Computed values

Formula & Space group & System & Method & Remark & Result \\
\hline
In$_5$GaAlSb$_7$ & R3m & - & r2SCAN & - & density of states within about 0.4 eV of the Fermi level 0.531 states/eV per atom \\
zinc oxysulfate & P2$_1$/m & CB electrons & r²SCAN + SOC & - & highest power factor over relaxation time (300 K) 2.8 ×10¹⁰ W/(m K² s); highest power factor over relaxation time (600 K) 7.8 ×10¹⁰ W/(m K² s); highest power factor over relaxation time (900 K) 14 ×10¹⁰ W/(m K² s) \\
amorphous Si54Al26K20 oxide & - & - & r²SCAN+rVV10 & a learned potential made the glass & density 2.298 g/cm³; Young's modulus 52.734 GPa; mean coordination of the cations 4.679; mean bond length 2.070 Å; formation energy -2.973 eV/atom \\
Co$_9$Si & R$\bar{3}$m & - & r2SCAN & - & density 8.52 g/cm³; energy above competing phases 10 meV/atom; cohesive energy 4.81 eV/atom; states at Fermi level 0.90 per eV per atom \\
Zn$_2$SnSe$_4$ & I$\bar{4}$ & Se antisite on the Zn site ($\mathrm{Se_{Zn}}$), site 2c at 0 0.5 0.25 & r²SCAN+rVV10 with HSE06 band edges & - & transition level above valence band (-1/-2) 1.57 eV; transition level below conduction band (-1/-2) 0.20 eV \\
C$_6$H$_{12}$MgO$_{14}$P$_2$ & P$\bar{1}$ & - & r²SCAN+rVV10 & - & mean electron effective mass 4.00 m_e \\
PtAg & P$\bar{6}$m2 & - & r2SCAN & - & volume 16.1 Å³/atom \\
Ti$_9$Co$_2$Ru$_{18}$B$_8$ & P4/mbm & - & r2SCAN & - & volume 12.3 Å³/atom \\
La[B(OH)$_4$](SO$_4$)·H$_2$O & P$\bar{1}$ & - & r²SCAN+rVV10 & - & quadrupole coupling size (B) 0.241 MHz; highest NQR line (B) 0.121 MHz; field gradient Vzz (S) -1.61 ×10²¹ V/m²; field gradient's asymmetry (S) 0.85; quadrupole coupling size (S) 2.70 MHz; highest NQR line (S) 1.50 MHz \\
ZnScRhO$_4$ & Imma & - & r²SCAN + SOC & The undoped crystal's own electrons and holes change the coefficient by 10 μV/K or more up to 10¹⁸ per cm³ at 900 K, and the second set's often at heavier doping and lower temperature too. Those values hang on the gap, and on giving electrons and holes the same relaxation time. r2SCAN usually makes a gap too narrow. HSE06 gives these bands a gap of 2.66 eV & undoped Seebeck coefficient (a, 600 K) -428 μV/K; undoped Seebeck coefficient (a, 900 K) -330 μV/K; undoped Seebeck coefficient (b, 600 K) -834 μV/K; undoped Seebeck coefficient (b, 900 K) -596 μV/K; undoped Seebeck coefficient (c, 600 K) -499 μV/K; undoped Seebeck coefficient (c, 900 K) -374 μV/K \\
Sc$_2$FeIr$_5$B$_2$ & P4/mbm & - & r2SCAN & - & states at the Fermi level 0.24 per eV per atom \\
Immm Nb3B4(011) on R-3m CdCN2(01-12) & - & - & r²SCAN+rVV10 & this method failed a lab check: work of separation & work of separation 2.65 J/m² \\
PrBO3 & Pnma & Tm on Pr's site & r²SCAN with HSE06 band edges & - & unpaired electrons outside 4f shells (charge +1) 1; unpaired electrons outside 4f shells (charge 0) 0.00 \\
HgZn$_2$Te$_3$ & C2 & - & PBEsol & - & hole mass (harmonic mean over directions) 0.306 m_e; shear modulus (Hill average) 22.17 GPa; Young's modulus (Hill average) 56.87 GPa; Poisson's ratio (Hill average) 0.282; longitudinal speed of sound in a polycrystal 3.149 km/s \\
Zr$_3$PtP & Cmcm & - & r2SCAN & - & absorption of a small sphere in water (400 to 700 nm) 19 μm²/μm³; absorption of a small sphere in water (700 to 1350 nm) 4.3 μm²/μm³ \\
Sn2O(SO4) & P-421c & interstitial H & r²SCAN with HSE06 band edges & - & transition level above valence band (+1/-1) 2.68 eV; transition level below conduction band (+1/-1) 1.91 eV \\